Task: estimate the r²SCAN+rVV10 result for CaSSeSr (10-17) [R3m] (terminated by half a plane of Ca over S and, on the other side, terminated by half a plane of Ca over Se).
Answer: average surface formation energy 0.84 J/m^2, E − E_VBM of occupied surface states 0.23 eV and tensile surface stress averaged over both faces and all in-plane directions 0.1 N/m

Task: estimate the DFT (r2SCAN) result for AgGdGe (11-21) [P-62m] (terminated by AgGe over Gd and, on the other side, terminated by 2 Ge over 2 Gd).
Answer: average surface formation energy 1.18 J/m^2 and tensile surface stress averaged over both faces and all in-plane directions 0.9 N/m